orthorhombic Ag<sub>2</sub>FeSnS<sub>4</sub> (Fmm2), Bi<sub>Sn</sub>, sublattice concentration 1/4 / GGA-PBEsol / substitutional energy: 0.59 eV